Calculated properties

| Crystal | Theory | Remark | Result |
|---|---|---|---|
| cubic CsPbBr3(100) on top of trigonal PtS2(0001) | r²SCAN+rVV10 | - | W_sep 0.289 J m-2; closest atomic contact across the interface 3.22 Å; interface dipole barrier 0.0265 eV |
| orthorhombic FeAl3Si2(110) on top of tetragonal PbTiO3(100) | r²SCAN+rVV10 | this method failed a lab check: work of separation | W_sep 1.72 J m-2 |
| cubic SrTiO3(110) on top of orthorhombic MoO3(100) | r²SCAN+rVV10 | - | W_sep 0.343 J m-2; closest atomic contact across the interface 2.70 Å; interface dipole barrier -0.276 eV |
| hexagonal Si3N4(0001) on top of rhombohedral GeSb2Te4(0001), fit 2 | r²SCAN+rVV10 | - | W_sep 0.908 J m-2; closest atomic contact across the interface 2.59 Å; interface dipole barrier 1.77 eV |
| columbite-type CaNb2O6(010) on top of cubic AlP(110) | r²SCAN+rVV10 | - | W_sep 1.30 J m-2; closest atomic contact across the interface 1.78 Å; interface dipole barrier -0.71 eV |
| half-Heusler NbFeSb(110) on top of monoclinic TiS3(001) | r²SCAN+rVV10 | - | W_sep 1.44 J m-2; closest atomic contact across the interface 2.19 Å; interface dipole barrier -1.26 eV |
| La(001)/B-terminated Ta2B(001) (CuAl2 structure) | r²SCAN+rVV10 | - | W_sep 2.70 J m-2; W_ad (capped at 2γ_metal) 1.68 J m-2; wetting angle 0 °; interfacial separation 2.06 Å |
| hexagonal Ti(10-10) on top of antiferroelectric PbZrO3(011) | r²SCAN+rVV10 | this method failed a lab check: work of separation | W_sep 3.41 J m-2 |
| cubic RhSi(110) on top of tetragonal AlInP2(112) [zincblende (110)] | r²SCAN+rVV10 | this method failed a lab check: work of separation | W_sep 1.45 J m-2 |
| monoclinic BaBiO3(111) on top of tetragonal MgH2(100) | r²SCAN+rVV10 | - | W_sep 1.91 J m-2; closest atomic contact across the interface 0.985 Å; interface dipole barrier -0.437 eV |
| Cu(001) on MoSi2(001) (molybdenum disilicide structure) | r²SCAN+rVV10 | - | W_sep 3.43 J m-2; W_ad (capped at 2γ_metal) 3.43 J m-2; wetting angle 46 °; interfacial separation 1.56 Å |
| NiAl(110)/TaN(10−11) (ε-TaN structure) | r²SCAN+rVV10 | - | W_sep 2.76 J m-2; W_ad (capped at 2γ_metal) 2.76 J m-2; wetting angle 67.7 °; interfacial separation 1.55 Å |
| 3C-Ag(110) on top of cubic Rb2PtCl6(110) | r²SCAN+rVV10 | this method failed a lab check: work of separation | W_sep 0.664 J m-2 |
| Cu(111) on CaTiO3(100) (orthorhombic perovskite structure) | r²SCAN+rVV10 | this method failed a lab check: a work of adhesion's change between two substrates | W_sep 0.96 J m-2; W_ad (capped at 2γ_metal) 0.96 J m-2; wetting angle 119 ° |
| hexagonal ScAl3C3(10-14) on top of hexagonal GaN(10-10), fit 4 | r²SCAN+rVV10 | - | W_sep 2.47 J m-2; closest atomic contact across the interface 1.57 Å; interface dipole barrier 0.00490 eV |
| cubic Co2MnSi(110) on top of tetragonal AlInP2(100) [zincblende (110)] | r²SCAN+rVV10 | this method failed a lab check: work of separation | W_sep 2.61 J m-2 |
| Cr(110)/VN(110) (rock salt structure) | r²SCAN+rVV10 | - | W_sep 4.19 J m-2; W_ad (capped at 2γ_metal) 4.19 J m-2; wetting angle 70.3 °; interfacial separation 1.79 Å |
| bct In(101) on top of orthorhombic NdBO3(011), fit 3 | r²SCAN+rVV10 | this method failed a lab check: work of separation | W_sep 0.645 J m-2 |
| orthorhombic SiS2(100) on top of hexagonal MoTe2(0001) | r²SCAN+rVV10 | - | W_sep 0.15 J m-2; closest atomic contact across the interface 3.75 Å; interface dipole barrier -0.11 eV |
| cubic ZrRh3(100) on top of cubic CoSi(100) | r²SCAN+rVV10 | - | W_sep 4.25 J m-2; closest atomic contact across the interface 2.23 Å; Φ(ZrRh3) − Φ(CoSi) 0.18 eV |
| Pd(111)/TaN(10−11) (ε-TaN structure) | r²SCAN+rVV10 | this method failed its lab check | W_sep 3.63 J m-2; W_ad (capped at 2γ_metal) 3.63 J m-2; wetting angle 23 ° |
| B3 AlSb(110) on top of cubic LuNiSb(110) | r²SCAN+rVV10 | - | W_sep 1.97 J m-2; closest atomic contact across the interface 2.65 Å; interface dipole barrier 0.241 eV |
| cubic CsCl(100) on top of tetragonal CuInS2(110) | r²SCAN+rVV10 | - | W_sep 0.548 J m-2; closest atomic contact across the interface 2.44 Å; interface dipole barrier 0.0596 eV |
| orthorhombic TiSi(001) on top of scheelite-type CaWO4(112) | r²SCAN+rVV10 | this method failed a lab check: work of separation | W_sep 1.26 J m-2 |